Calculated properties

When Li2Ni3Fe2O7 (Cm) is calculated with r²SCAN+U, the density is 5.47 g cm⁻³ and the E_compound − E_competing phases is 9 meV/atom.

When monoclinic calcium nickel boride (Ca2Ni5B4) (C2/m) is calculated with r2SCAN, the density is 5.28 g cm⁻³, the atomization energy per atom is 5.10 eV per atom and the density of states at the Fermi level is 0.39 per eV per atom.

When orthorhombic GeF2 (P2_12_12_1) is calculated with r2SCAN, the density is 3.75 g cm⁻³, the E_compound − E_competing phases is 10 meV/atom and the atomization energy per atom is 4.03 eV per atom. When GeF2 (P212121) is measured, the density is 3.64 g/cm³ (orthorhombic, 298 K) and the cohesive energy is 4.19 eV per atom (heats of formation).

We ran r²SCAN+U on rhombohedral lanthanum iron aluminum oxide (La2FeAlO6) (R-3) and found that its density is 6.55 g cm⁻³.

When Cu2FeI4 (I-42m) is calculated with r²SCAN+U, the density is 5.13 g cm⁻³ and the E_compound − E_competing phases is 17 meV/atom.

When orthorhombic KIF6 (Pmn2_1) is calculated with r2SCAN, the density is 3.09 g cm⁻³ and the atomization energy per atom is 2.97 eV per atom.

We ran r2SCAN on tetragonal lanthanum rhodium nitride (LaRhN) (P4_2/mmc) and found that its density is 7.87 g cm⁻³, its E_compound − E_competing phases is 1 meV/atom, its atomization energy per atom is 5.73 eV per atom and its density of states at the Fermi level is 0.31 per eV per atom.

We ran r²SCAN+rVV10 on monoclinic barium thorium bromide (BaThBr6) (C2/m) and found that its density is 5.23 g cm⁻³, its E_compound − E_competing phases is 46 meV/atom and its atomization energy per atom is 4.33 eV per atom.

We ran r2SCAN on cubic intermetallic LiMnPd2 (Fm-3m) and found that its density is 8.08 g cm⁻³, its E_compound − E_competing phases is 6 meV/atom, its atomization energy per atom is 3.73 eV per atom and its density of states at the Fermi level is 0.22 per eV per atom.

When orthorhombic Ca2Si (non-spin-polarized) is calculated with r²SCAN+rVV10, the density is 2.20 g cm⁻³ and the atomization energy per atom is 3.64 eV per atom. When Ca2Si (Pnma) is measured, the density is 2.12 g/cm³ (X-ray).

We ran r2SCAN on hexagonal cesium calcium lutetium iodide (Cs2CaLuI6) (P-6m2) and found that its density is 4.59 g cm⁻³, its E_compound − E_competing phases is 54 meV/atom and its atomization energy per atom is 3.19 eV per atom.

When Cu3Mo2O8(OH)2 (P-1) is calculated with r2SCAN, the density is 4.36 g cm⁻³, the E_compound − E_competing phases is -4 meV/atom and the atomization energy per atom is 4.74 eV per atom. Experiment gives Cu3Mo2O8(OH)2 (lindgrenite, P21/c) a density of 4.26 g/cm³.

When Cr5TeI8 (C2/m) is calculated with r2SCAN, the density is 4.83 g cm⁻³, the E_compound − E_competing phases is 42 meV/atom and the atomization energy per atom is 2.67 eV per atom.

We ran r2SCAN on monoclinic Li7Ge2AsO10 (C2/m) and found that its density is 4.27 g cm⁻³, its E_compound − E_competing phases is 68 meV/atom and its atomization energy per atom is 4.55 eV per atom.

When monoclinic lithium manganese vanadium oxide (Li2MnVO4) (Pc) is calculated with r²SCAN+U, the density is 3.37 g cm⁻³.

We ran r²SCAN+rVV10 on monoclinic W3AsTe5 (C2/m) and found that its density is 9.45 g cm⁻³, its E_compound − E_competing phases is 48 meV/atom, its atomization energy per atom is 4.59 eV per atom and its density of states at the Fermi level is 0.31 per eV per atom.

We ran r²SCAN+D4 on rhombohedral AsI3 (R-3) and found that its density is 4.77 g cm⁻³ and its E_compound − E_competing phases is -74 meV/atom. Experimentally, it has a density of 4.73 g/cm³ (hexagonal, 298 K).

When HoPd2Ge2 (P4/nmm) is calculated with PBEsol, the density is 9.77 g cm⁻³ and the density of states at the Fermi level is 0.53 per eV per atom.

When hexagonal ZnCaOSe (P6_3mc) is calculated with r2SCAN, the density is 4.45 g cm⁻³, the E_compound − E_competing phases is 24 meV/atom and the atomization energy per atom is 4.24 eV per atom.

When TbCo2Si2 (I4/mmm) is calculated with r2SCAN, the density is 7.65 g cm⁻³, the E_compound − E_competing phases is -93 meV/atom and the density of states at the Fermi level is 0.44 per eV per atom.

We ran r2SCAN on Ca2PdPt2Be (P21/m) and found that its density is 8.79 g cm⁻³, its E_compound − E_competing phases is 109 meV/atom, its atomization energy per atom is 4.67 eV per atom and its density of states at the Fermi level is 0.41 per eV per atom.

We ran r2SCAN on trigonal Li2MnO6H6 (P31c) and found that its density is 2.66 g cm⁻³, its E_compound − E_competing phases is 66 meV/atom and its atomization energy per atom is 3.96 eV per atom.

We ran r2SCAN on κ-carbide AlCo3C (non-spin-polarized) and found that its density is 7.16 g cm⁻³, its atomization energy per atom is 5.14 eV per atom and its density of states at the Fermi level is 0.37 per eV per atom.

We ran r²SCAN+rVV10 on tetragonal CdSiP2 (I-42d) and found that its density is 3.99 g cm⁻³, its E_compound − E_competing phases is -121 meV/atom and its atomization energy per atom is 3.59 eV per atom. Measurements on CdSiP2 (I-42d) find a density of 3.97 g/cm³ (298 K, pycnometry).

When AuSnSb8 (R-3m) is calculated with r2SCAN, the density is 7.69 g cm⁻³, the atomization energy per atom is 2.66 eV per atom and the density of states at the Fermi level is 0.462 per eV per atom.

When orthorhombic manganese boride (MnB) (Cmcm) is calculated with r2SCAN, the density is 6.54 g cm⁻³, the E_compound − E_competing phases is 11 meV/atom, the atomization energy per atom is 5.17 eV per atom and the density of states at the Fermi level is 0.31 per eV per atom. In experiments on MnB (orthorhombic, Pnma), the density is 6.45 g/cm³ (298 K).

When hexagonal B2S3 (P6_3/m) is calculated with r²SCAN+rVV10, the density is 1.91 g cm⁻³, the E_compound − E_competing phases is 20 meV/atom and the atomization energy per atom is 4.83 eV per atom. Experiment gives B2S3 (monoclinic, P21/c) a density of 1.95 g/cm³ (directly measured density). Experiment gives B2S3 (phase not stated) a cohesive energy of 4.4 eV per atom (heats of formation).

We ran r2SCAN on tetragonal intermetallic LiHg2Sn (P4/mmm) and found that its density is 9.94 g cm⁻³, its atomization energy per atom is 1.56 eV per atom and its density of states at the Fermi level is 0.34 per eV per atom.

We ran PBEsol on Pt2GeSi (P4/mmm) and found that its density is 13.39 g cm⁻³, its average nearest-neighbor distance is 2.631 Å, its unit cell dimension a is 2.971 Å, its unit-cell parameter c is 6.896 Å and its mean distance between the platinum site and the 14 closest atoms is 2.900 Å.

When orthorhombic silver tantalum vanadium oxide (Ag2TaVO6) (Pmc2_1) is calculated with r2SCAN, the density is 7.60 g cm⁻³ and the atomization energy per atom is 5.55 eV per atom.

When orthorhombic Mg5Na4Se5Cl4 (Pmn2_1) is calculated with r2SCAN, the density is 2.64 g cm⁻³, the E_compound − E_competing phases is 48 meV/atom and the atomization energy per atom is 3.41 eV per atom.

We ran r2SCAN on orthorhombic calcium magnesium hydride (CaMgH4) (Cmc2_1) and found that its density is 1.69 g cm⁻³, its E_compound − E_competing phases is 12 meV/atom and its atomization energy per atom is 2.65 eV per atom.